Computed values

compound & symmetry & functional & result \\
\hline
Cs2NiRh2Se4 & Fmmm & r2SCAN+rVV10 & electron effective mass me* along the a direction 2.2 m_0; electron effective mass along the b axis 4.7 m_0; electron effective mass along c 43 m_0 \\
LiNiCl4 & P-1 & r2SCAN+U+rVV10 & effective mass of electrons (16° from the normal to the a–c plane) 1.3 m_0; effective electron mass at 6° to the [10−1] direction 3.2 m_0; effective electron mass at 30° to the [101] direction 23 m_0 \\
SrYInBr6 & P-31c & r2SCAN+rVV10 & ab-plane effective electron mass 1.6 m_0; electron effective mass along c 1.1 m_0 \\
CsMnPO4 & Pna21 & r2SCAN+U & electron effective mass along the b axis 0.47 m_0; electron effective mass along c 0.47 m_0; electron effective mass me* along the a direction 0.52 m_0 \\
RbSnVCl6 & P312 & r2SCAN+U+rVV10 & ab-plane effective electron mass 4.2 m_0; electron effective mass along c 8.8 m_0 \\
C18H12N2O4 & P-1 & r2SCAN+rVV10 & me* at 10° from b 3.4 m_0; me* (23° from a*) 8.0 m_0; effective electron mass at 5° to the [10−1] direction 15 m_0 \\
Ge3O4 & P42/mbc & r2SCAN meta-GGA & ab-plane effective electron mass 0.39 m_0; electron effective mass along c 0.40 m_0 \\
Eu(SH)Br & P63mc & r2SCAN+rVV10 & ab-plane effective electron mass 0.60 m_0; electron effective mass along c 0.88 m_0 \\